Computed values

PbTiO3 (C2/c), interstitial Pb | r2SCAN with HSE06 band edges (remark: further charges may be stable) | number of unpaired electrons (q = +4) 0.00 | number of unpaired electrons (q = +3) 1 | number of unpaired electrons (q = +2) 0.00 | number of unpaired electrons (q = +1) 1 | number of unpaired electrons (q = 0) 0.00 | number of unpaired electrons (q = -2) 0.00
pyrope (Mg3Al2Si3O12), titanium substitutional on aluminum (Ti_Al) | r2SCAN with HSE06 band edges | number of unpaired electrons (q = +1) 0.00 | number of unpaired electrons (q = 0) 1 | number of unpaired electrons (q = -1) 2
tetragonal yttrium tantalate (No. 88), titanium substitutional on tantalum (Ti_Ta) | r2SCAN with HSE06 band edges (remark: further charges may be stable) | number of unpaired electrons (q = +1) 0.00 | number of unpaired electrons (q = -1) 0.00 | number of unpaired electrons (q = -2) 1
Mg5ZnO6 (C2/m), N on O's site, site 4i at 0.25 0 0.75 | r2SCAN with HSE06 band edges | number of unpaired electrons (q = +1) 2 | number of unpaired electrons (q = 0) 1 | number of unpaired electrons (q = -1) 0.00
t-aluminium fluoride, fluorine monovacancy (V_F), crystallographic position 8j, x/a = 0.12, y/b = 0.12, z/c = 0.09 | r2SCAN with HSE06 band edges | number of unpaired electrons (q = +1) 0.00 | number of unpaired electrons (q = 0) 1 | number of unpaired electrons (q = -1) 0.00
chalcopyrite copper aluminum sulfide (No. 122), copper-on-aluminum antisite (Cu_Al) | r2SCAN with HSE06 band edges | number of unpaired electrons (q = 0) 2 | number of unpaired electrons (q = -1) 1 | number of unpaired electrons (q = -2) 0.00
BaMg3TiN4 (Cm), Ti vacancy | r2SCAN with HSE06 band edges (remark: further charges may be stable) | number of unpaired electrons (q = +2) 0.00 | number of unpaired electrons (q = +1) 1 | number of unpaired electrons (q = -2) 2 | number of unpaired electrons (q = -3) 1 | number of unpaired electrons (q = -4) 0.00
strontium zinc platinum oxide Sr3ZnPtO6 (No. 167), lithium substitutional on zinc (Li_Zn) | r2SCAN with HSE06 band edges (remark: further charges may be stable) | number of unpaired electrons (q = 0) 1 | number of unpaired electrons (q = -1) 0.00